First-principles data

r2SCAN run on Ti₂TaVN₆ [Ibca, #73], NM calculation finished: mass per unit volume = 6.48 g/cm³, atomization energy per atom = 6.31 eV atom⁻¹
r2SCAN run on BaRh₂SiS₆ [P1, #1] finished: mass per unit volume = 4.27 g/cm³, decomposition energy (negative if stable) = 72 meV/atom, atomization energy per atom = 4.56 eV atom⁻¹
r2SCAN+rVV10 run on a-ZnO-GeO₂-HfO₂-SnO₂ (22 mol% GeO₂, 17 mol% HfO₂ and 12 mol% SnO₂, balance ZnO) (remark: a learned potential made the glass) finished: mass density ρm = 6.336 g/cm³, E = 106.719 GPa, average coordination number of the cations = 4.959, average bond length = 1.992 angstrom, energy of formation ΔEf = -2.093 eV atom⁻¹
r2SCAN+rVV10 run on a-Te₅₄As₂₄In₁₆Ge₆ (remark: a learned potential made the glass) finished: mass density ρm = 5.470 g/cm³, E = 23.774 GPa, average number of nearest neighbors per atom = 2.930, average bond length = 2.730 angstrom, energy of formation ΔEf = -0.069 eV atom⁻¹
a learned potential run on amorphous Ge26As18Si10S46 finished: ρ_mass = 3.146 g/cm³, atomic number density ρ0 = 37.953 atoms/nm³, average number of nearest neighbors per atom = 2.857
r2SCAN+rVV10 run on DyH₂Cl [P3̄m1, #164] finished: mass per unit volume = 5.81 g/cm³
r2SCAN+rVV10 run on Gd4Te7 [P2] finished: mass per unit volume = 7.59 g/cm³, decomposition energy (negative if stable) = -2 meV/atom, atomization energy per atom = 4.67 eV atom⁻¹
r2SCAN run on W₅₀B₂₇Ta₁₅Si₈ metallic glass (remark: a learned potential made the glass) finished: dens. = 15.2 g/cm³